Calculated properties

DFT-r2SCAN run on Er3FeGe3 in Cmcm finished: avg. Bader vol. (Er) = 17.1 Å3, avg. Bader vol. (Fe) = 18.1 Å3, avg. Bader vol. (Ge) = 24.5 Å3
DFT-r2SCAN run on trigonal AgBaNaH4 in No. 156 finished: avg. Bader vol. (Na) = 10.0 Å3, avg. Bader vol. (Ba) = 28.0 Å3, avg. Bader vol. (Ag) = 24.7 Å3, avg. Bader vol. (H) = 11.5 Å3
r2SCAN+rVV10 run on monoclinic PtCuRbSe3 in No. 11 finished: avg. Bader vol. (Rb) = 27.3 Å3, avg. Bader vol. (Cu) = 13.3 Å3, avg. Bader vol. (Pt) = 17.9 Å3, avg. Bader vol. (Se) = 28.8 Å3
r2SCAN+rVV10 run on trigonal Ag6Cs4S5 in No. 157 finished: avg. Bader vol. (Cs) = 39.2 Å3, avg. Bader vol. (Ag) = 28.0 Å3, avg. Bader vol. (S) = 32.3 Å3
r2SCAN+rVV10 run on orthorhombic InFr3P2 in No. 72 finished: avg. Bader vol. (Fr) = 44.6 Å3, avg. Bader vol. (In) = 21.1 Å3, avg. Bader vol. (P) = 39.4 Å3
DFT-r2SCAN run on orthorhombic TmSeO3Cl in No. 62 finished: avg. Bader vol. (Tm) = 12.5 Å3, avg. Bader vol. (Se) = 16.2 Å3, avg. Bader vol. (Cl) = 32.3 Å3, avg. Bader vol. (O) = 15.4 Å3
DFT-r2SCAN run on tetragonal Pt4Ni3W in No. 139 finished: avg. Bader vol. (W) = 12.4 Å3, avg. Bader vol. (Ni) = 10.4 Å3, avg. Bader vol. (Pt) = 16.4 Å3
r2SCAN+U run on LaMnPoO6 in C2/c finished: avg. Bader vol. (La) = 19.5 Å3, avg. Bader vol. (Mn) = 7.9 Å3, avg. Bader vol. (Po) = 11.8 Å3, avg. Bader vol. (O) = 15.0 Å3
DFT-r2SCAN run on orthorhombic Al2GeS4 in No. 66 finished: avg. Bader vol. (Al) = 5.1 Å3, avg. Bader vol. (Ge) = 19.0 Å3, avg. Bader vol. (S) = 29.1 Å3
DFT-r2SCAN run on tetragonal Sn4Rh3NiSr2 in No. 115 finished: avg. Bader vol. (Sr) = 18.9 Å3, avg. Bader vol. (Ni) = 17.7 Å3, avg. Bader vol. (Rh) = 24.2 Å3, avg. Bader vol. (Sn) = 23.1 Å3
DFT-r2SCAN run on monoclinic AcAsO3 in No. 11 finished: avg. Bader vol. (Ac) = 21.1 Å3, avg. Bader vol. (As) = 13.4 Å3, avg. Bader vol. (O) = 14.0 Å3
DFT-r2SCAN run on Mg4Al5 in P63/mmc finished: avg. Bader vol. (Mg) = 9.3 Å3, avg. Bader vol. (Al) = 30.0 Å3
DFT-r2SCAN run on La3Cu4Ga4 in Immm finished: avg. Bader vol. (La) = 23.2 Å3, avg. Bader vol. (Cu) = 18.4 Å3, avg. Bader vol. (Ga) = 21.2 Å3
DFT-r2SCAN run on tetragonal GaCo2Sc5 in No. 140 finished: avg. Bader vol. (Sc) = 13.3 Å3, avg. Bader vol. (Co) = 25.2 Å3, avg. Bader vol. (Ga) = 33.8 Å3
r2SCAN+rVV10 run on tetragonal Bi8Cu3Y4 in No. 115 finished: avg. Bader vol. (Y) = 17.2 Å3, avg. Bader vol. (Cu) = 16.4 Å3, avg. Bader vol. (Bi) = 33.2 Å3
DFT-r2SCAN run on hexagonal Zr5Ge3Si in No. 193 finished: avg. Bader vol. (Zr) = 15.5 Å3, avg. Bader vol. (Ge) = 24.2 Å3, avg. Bader vol. (Si) = 19.8 Å3